DFT results

bilayer V2AgS4
functional: r2SCAN+rVV10
remark: this method failed a lab check: work of separation
work of separation: 0.445 J/m2

GaSe2 (space group #1)
functional: r2SCAN+rVV10
volume per atom: 25.4 Å³/atom

Bi2MgO4 (space group #12), fluorine at the oxygen position (F_O), site 4i at 0.38 0 0.55
functional: r2SCAN with HSE06 band edges
300 K emission peak width (FWHM) for capture of a VBM hole by the 0 charge state: 0.60 eV

Ce2AcPt4 (space group #71)
functional: DFT (r2SCAN)
N(E_F): 1.35 per eV per atom

GaSn3 (space group #63)
functional: DFT (r2SCAN)
Fermi-level DOS including spin-orbit effects: 0.41 per eV per atom

Rb3Pb4F12 (space group #204)
functional: DFT (r2SCAN)
calculated bandgap: 0.00 eV

MgCdTeSe (space group #160), magnesium-site vacancy (V_Mg), in the growth that favours it most
functional: r2SCAN+rVV10 with HSE06 band edges
remark: further charges may be stable
formation energy at the VBM for charge state +2: 2.06 eV
formation energy at the VBM for charge state -1: 2.06 eV
formation energy at the VBM for charge state -2: 2.63 eV

Cr/Ge(110) interface
functional: r2SCAN with HSE06 band edges
n-type Schottky barrier height: 0.47 eV
p-type Schottky barrier height: 0.18 eV

NaInCl3 (space group #146)
functional: r2SCAN+rVV10 shifted to the HSE06 gap
lowest photon energy with direct absorption coefficient α_dir ≥ 1 μm⁻¹: 3.57 eV
calculated E_onset − E_g: 0.14 eV
lowest photon energy with direct absorption coefficient α_dir ≥ 10 μm⁻¹: 3.59 eV
direct-transition absorption coefficient α(589 nm): 0.00 per μm
limiting efficiency of a 0.5-micrometre-thick solar cell based on the direct absorption spectrum: 0.9 %

Ca2Ta2VO8 (space group #15)
functional: DFT (r2SCAN)
magnetic ordering temperature in the mean-field approximation: 263 K
Θ_CW: -259 K
total magnon bandwidth W_mag: 47 meV
fastest spin-wave speed: 19 km s⁻¹
slowest spin-wave velocity v_sw: 0.63 km s⁻¹

Ir7Si (space group #225)
functional: DFT (r2SCAN)
N(E_F): 0.54 per eV per atom

pyrite PtP2, (110) slab, top layer P, then Pt2P2, from the bulk band edges
functional: hybrid DFT (HSE06)
surface electron affinity: 3.96 eV

CaLa2Rh9 (space group #166)
functional: DFT (r2SCAN)
volume-normalized absorption cross section of a small nanosphere in water (400–700 nm): 13 μm²/μm³
volume-normalized absorption cross section of a small nanosphere in water (700–1350 nm): 3.5 μm²/μm³

FeSb2F8 (space group P-1)
functional: hybrid DFT (HSE06)
electronic contribution to the dielectric constant: 2.72
refractive index: 1.65
optical anisotropy Δn: 0.093
reflectivity below the band gap: 0.060
optical polarizability: 13.8 Å³ per formula unit

Pbcm CaNb2O4(100) on P4mm BaTiO3(100)
functional: r2SCAN+rVV10
minimum interfacial distance: 2.13 Å

NiRh4Ga3 (space group #47)
functional: DFT (r2SCAN)
N(E_F): 0.32 per eV per atom